Formula	Space group	experimental value	Method	E_coh (DMC) [eV/atom]
low quartz (silicon dioxide)	-	cohesive energy 6.3861 eV per atom (α-quartz, 0 K)	diffusion Monte Carlo on cohesion (with LDA's fixed nodes)	6.52
LiBSe2	I-42d	-	diffusion Monte Carlo on cohesion (with LDA's fixed nodes)	3.89